According to r²SCAN, NbTiGe (space group P4/nmm, no. 129) has a density of 7.21 g/cm3, a cohesive energy of 5.56 eV atom⁻¹ and a density of states at the Fermi level of 0.47 per eV per atom.